First-principles data

1. Cs₂InI₅ in I4mm: r2SCAN+rVV10 shifted to the HSE06 gap refractive index at 589 nm (across c) 2.09, refractive index at 589 nm (along c) 1.95